Ta2VFe3 (R-3m) by SevenNet-0 (machine-learned potential) -> unit cell volume (hexagonal axes) 240.5 Å³, number of formula units Z 3